{"formula": "delafossite CuRhO2", "sg": "R-3m", "case": "Zn on Cu's site", "xc": "r2SCAN with HSE06 band edges", "remark": "further charges may be stable", "number of singly occupied orbitals in the +1 charge state": 0.00, "number of singly occupied orbitals in the 0 charge state": 1}
{"formula": "ordered CuAlTe₁.₅Se₀.₅", "sg": "C2", "case": "Al vacancy defect", "xc": "r2SCAN+rVV10 with HSE06 band edges", "remark": "further charges may be stable", "number of singly occupied orbitals in the -2 charge state": 1, "number of singly occupied orbitals in the -3 charge state": 0.00}
{"formula": "Ba₂CaTe₃", "sg": "P3̄m1", "case": "Li substituting for Ca", "xc": "r2SCAN+rVV10 with HSE06 band edges", "remark": "further charges may be stable", "number of singly occupied orbitals in the 0 charge state": 1, "number of singly occupied orbitals in the -1 charge state": 0.00}
{"formula": "zinc-blende BeSe", "sg": "F4̄3m", "case": "Be vacancy defect", "xc": "r2SCAN with HSE06 band edges", "remark": "further charges may be stable", "number of singly occupied orbitals in the -1 charge state": 1, "number of singly occupied orbitals in the -2 charge state": 0.00}
{"formula": "ScIn(BO₃)₂", "sg": "R3̄", "case": "Be substituting for B", "xc": "r2SCAN with HSE06 band edges", "remark": "further charges may be stable", "number of singly occupied orbitals in the 0 charge state": 1, "number of singly occupied orbitals in the -1 charge state": 0.00}
{"formula": "Cu2SiTe3", "sg": "Cc", "case": "Si on Cu's site, site 4a at 0.01 0.25 0.5", "xc": "r2SCAN+rVV10 with HSE06 band edges", "number of singly occupied orbitals in the +1 charge state": 0.00, "number of singly occupied orbitals in the 0 charge state": 1, "number of singly occupied orbitals in the -1 charge state": 0.00}
{"formula": "AgGaTe2", "sg": "I-42d", "case": "Te on Ga's site", "xc": "r2SCAN+rVV10 with HSE06 band edges", "number of singly occupied orbitals in the +1 charge state": 0.00, "number of singly occupied orbitals in the 0 charge state": 1, "number of singly occupied orbitals in the -1 charge state": 0.00}
{"formula": "ZnAl2O4 spinel", "sg": "Fd-3m", "case": "N on O's site", "xc": "r2SCAN with HSE06 band edges", "number of singly occupied orbitals in the +2 charge state": 1, "number of singly occupied orbitals in the +1 charge state": 2, "number of singly occupied orbitals in the 0 charge state": 1, "number of singly occupied orbitals in the -1 charge state": 0.00}
{"formula": "Ba₂GaNbO₆", "sg": "Fm3̄m", "case": "W substituting for Nb", "xc": "r2SCAN with HSE06 band edges", "remark": "further charges may be stable", "number of singly occupied orbitals in the +1 charge state": 0.00, "number of singly occupied orbitals in the 0 charge state": 1, "number of singly occupied orbitals in the -1 charge state": 2, "number of singly occupied orbitals in the -2 charge state": 3}
{"formula": "AgMg₂GaTe₄", "sg": "I4̄2m", "case": "Ag-on-Mg antisite", "xc": "r2SCAN+rVV10 with HSE06 band edges", "number of singly occupied orbitals in the 0 charge state": 1, "number of singly occupied orbitals in the -1 charge state": 0.00}
{"formula": "tetragonal BiOCl", "sg": "P4/nmm", "case": "O on Cl's site", "xc": "r2SCAN+rVV10 with HSE06 band edges", "number of singly occupied orbitals in the +3 charge state": 0.00, "number of singly occupied orbitals in the +2 charge state": 1, "number of singly occupied orbitals in the +1 charge state": 0.00, "number of singly occupied orbitals in the 0 charge state": 1, "number of singly occupied orbitals in the -1 charge state": 0.00}
{"formula": "Ca₄NiO₆", "sg": "R3̄c", "case": "O self-interstitial", "xc": "r2SCAN with HSE06 band edges", "remark": "further charges may be stable", "number of singly occupied orbitals in the +2 charge state": 0.00, "number of singly occupied orbitals in the +1 charge state": 1, "number of singly occupied orbitals in the 0 charge state": 0.00}
{"formula": "zinc-blende InAs", "case": "In-on-As antisite", "xc": "r2SCAN+rVV10 with HSE06 band edges", "number of singly occupied orbitals in the +2 charge state": 0.00, "number of singly occupied orbitals in the +1 charge state": 1, "number of singly occupied orbitals in the 0 charge state": 0.00}
{"formula": "AgGeSbO5", "sg": "C2/c", "case": "V on Sb's site", "xc": "r2SCAN with HSE06 band edges", "number of singly occupied orbitals in the 0 charge state": 0.00, "number of singly occupied orbitals in the -1 charge state": 1}
{"formula": "wurtzite-stannite Cu₂ZnSnS₄", "case": "Sn-on-Zn antisite", "xc": "r2SCAN with HSE06 band edges", "remark": "further charges may be stable", "number of singly occupied orbitals in the +2 charge state": 0.00, "number of singly occupied orbitals in the +1 charge state": 1, "number of singly occupied orbitals in the 0 charge state": 0.00}
{"formula": "diamond-cubic Ge", "case": "substitutional Ba atom", "xc": "r2SCAN with HSE06 band edges", "remark": "further charges may be stable", "number of singly occupied orbitals in the 0 charge state": 0.00, "number of singly occupied orbitals in the -1 charge state": 1, "number of singly occupied orbitals in the -2 charge state": 0.00}
{"formula": "CaGeO₃ perovskite", "sg": "Pnma", "case": "O self-interstitial", "xc": "r2SCAN with HSE06 band edges", "remark": "further charges may be stable", "number of singly occupied orbitals in the +1 charge state": 1, "number of singly occupied orbitals in the 0 charge state": 0.00, "number of singly occupied orbitals in the -2 charge state": 0.00}
{"formula": "C-type Sc₂O₃", "case": "interstitial Fe atom", "xc": "r2SCAN with HSE06 band edges", "remark": "further charges may be stable", "number of singly occupied orbitals in the +4 charge state": 2, "number of singly occupied orbitals in the +3 charge state": 1, "number of singly occupied orbitals in the +1 charge state": 3, "number of singly occupied orbitals in the 0 charge state": 2}